Computed values

Formula & Symmetry & Functional & Sommerfeld coefficient γ in r2SCAN [mJ/(mol K²)] \\
\hline
ZrRhCu & Pnma & r²SCAN with the coupling to phonons & 5.03 \\
LaNiGe2 & Cmcm & r²SCAN with the coupling to phonons & 6.00 \\
AcNi2Ge & R-3m & r²SCAN with the coupling to phonons & 7.30 \\
HoNiGe3 & Cmmm & r²SCAN with the coupling to phonons & 4.05 \\
Sc8C2N3 & C2/m & r²SCAN with the coupling to phonons & 11.24 \\
BaPtGa & P2_13 & r²SCAN with the coupling to phonons & 6.27 \\
Zr4TiN5 & I4/m & r²SCAN with the coupling to phonons & 17.45 \\